Crystal	Space group	System	Method	Remark	Result
ordered Hf$_{0.5}$Zr$_{0.5}$O$_{2}$	Pc	Al$_\text{Zr}$-Ga$_\text{Hf}$ complex, chemically ordered alloy	PBE0	-	binding energy (positive if they attract) (Al_Zr(-1) + Ga_Hf(-1) → Al_Zr–Ga_Hf(-2)) 0.14 eV
α-aluminum(III) oxide	-	Zn$_\text{Al}$-Va$_\text{Al}$ complex	PBE0	Zn_Al–v_Al(0) can rearrange into a lower defect; Zn_Al–v_Al can rearrange into a lower defect; the host may rearrange around v_Al(+1); v_Al can rearrange into a lower defect	binding energy (positive if they attract) (Zn_Al(-1) + v_Al(+1) → Zn_Al–v_Al(0)) 0.62 eV
α-quartz silicon(IV) oxide	P3$_{2}$21	F$_\text{O}$-P$_\text{Si}$ complex	DFT-HSE06	F_O–P_Si(+2) may not be converged	binding energy (positive if they attract) (Fermi level at the valence band's top) -0.92 eV
polar orthorhombic hafnium(IV) oxide	Pca2$_{1}$	La$_\text{Hf}$-Va$_\text{O}$ complex	DFT-HSE06	-	binding energy (positive if they attract) (La_Hf(0) + v_O(+2) → La_Hf–v_O(+2)) 0.96 eV; binding energy (positive if they attract) (La_Hf(-1) + v_O(+2) → La_Hf–v_O(+1)) 1.31 eV; binding energy (positive if they attract) (La_Hf(-1) + v_O(+1) → La_Hf–v_O(0)) 1.09 eV; binding energy (positive if they attract) (La_Hf(-1) + v_O(0) → La_Hf–v_O(-1)) 0.36 eV
4H-carborundum	-	Ge$_\text{Si}$-Va$_\text{C}$ complex	DFT-HSE06	-	binding energy (positive if they attract) (Fermi level at the valence band's top) 0.49 eV; binding energy (positive if they attract) (Fermi level at mid-gap) 0.49 eV; binding energy (positive if they attract) (Fermi level at the conduction band's bottom) 0.62 eV; binding energy (positive if they attract) (between neutral defects) 0.55 eV
diamond cubic elemental silicon	-	Ge$_\text{Si}$-Si$_\text{i}$ complex	DFT-HSE06	-	binding energy (positive if they attract) (Ge_Si(0) + Si_i(+2) → Ge_Si–Si_i(+2)) 0.02 eV; binding energy (positive if they attract) (Ge_Si(0) + Si_i(0) → Ge_Si–Si_i(0)) 0.09 eV; binding energy (positive if they attract) (Ge_Si(0) + Si_i(-1) → Ge_Si–Si_i(-1)) 0.06 eV
2H-moly disulfide	P6$_{3}$/mmc	Se$_\text{S}$-Va$_\text{S}$ complex	DFT-HSE06	Se_S–v_S(-1) has its parts in two layers	binding energy (positive if they attract) (Se_S(0) + v_S(-1) → Se_S–v_S(-1)) 0.02 eV
zinc-blende gallium monoarsenide	-	C$_\text{As}$-N$_\text{As}$ complex	DFT-r2SCAN	-	binding energy (positive if they attract) (C_As(-1) + N_As(0) → C_As–N_As(-1)) -0.21 eV
zircon-type ZrSiO$_{4}$	-	F$_\text{O}$-H$_\text{i}$ complex	DFT-HSE06	-	binding energy (positive if they attract) (Fermi level at the valence band's top) -0.23 eV; binding energy (positive if they attract) (Fermi level at mid-gap) -0.23 eV; binding energy (positive if they attract) (between neutral defects) 3.44 eV
zinc-blende ZnSe	F-43m	In on Zn's site next to N on Se's site	DFT-r2SCAN	-	binding energy (positive if they attract) (In_Zn(+1) + N_Se(-1) → In_Zn–N_Se(0)) 0.66 eV
diamond-cubic germanium	-	Al$_\text{Ge}$-Sn$_\text{Ge}$ complex	DFT-HSE06	-	binding energy (positive if they attract) (Fermi level at the valence band's top) -0.14 eV; binding energy (positive if they attract) (Fermi level at mid-gap) -0.14 eV; binding energy (positive if they attract) (Fermi level at the conduction band's bottom) -0.14 eV; binding energy (positive if they attract) (between neutral defects) -0.14 eV
rock-salt magnesium monoxide	-	F$_\text{O}$-Na$_\text{Mg}$ complex	DFT-HSE06	-	binding energy (positive if they attract) (F_O(+1) + Na_Mg(-1) → F_O–Na_Mg(0)) 0.78 eV
zinc-blende Si$_{0.5}$Ge$_{0.5}$	-	C$_\text{Si}$-Va$_\text{Ge}$ complex, chemically ordered alloy	DFT-r2SCAN	C_Si–v_Ge(-2) can rearrange into a lower defect; C_Si(0) can rearrange into a lower defect; v_Ge(-2) can rearrange into a lower defect	binding energy (positive if they attract) (C_Si(0) + v_Ge(-2) → C_Si–v_Ge(-2)) 0.37 eV
wurtzite aluminium nitride	P6$_{3}$mc	C$_\text{N}$-Ga$_\text{Al}$ complex	PBE0	-	binding energy (positive if they attract) (C_N(+1) + Ga_Al(0) → C_N–Ga_Al(+1)) 0.22 eV; binding energy (positive if they attract) (C_N(0) + Ga_Al(0) → C_N–Ga_Al(0)) 0.23 eV; binding energy (positive if they attract) (C_N(-1) + Ga_Al(0) → C_N–Ga_Al(-1)) 0.26 eV
monoclinic ZrO2	P21/c	Al on Zr's site next to Si on Zr's site	PBE0	-	binding energy (positive if they attract) (Al_Zr(0) + Si_Zr(0) → Al_Zr–Si_Zr(0)) 1.00 eV; binding energy (positive if they attract) (Al_Zr(-1) + Si_Zr(0) → Al_Zr–Si_Zr(-1)) 0.87 eV
cubic Y2O3	Ia-3	Si on Y's site next to Si on Y's site	DFT-HSE06	the host may rearrange around Si_Y–Si_Y(+4)	binding energy (positive if they attract) (Fermi level at the host's own trapped hole's level) 0.23 eV